Computed values

Calculations on rhombohedral Ca2PCl (R-3m) with PET-OMat-S (machine-learned potential) yield a cell volume V (hexagonal axes) of 310.2 Å³ and a number of atoms in the cell of 12.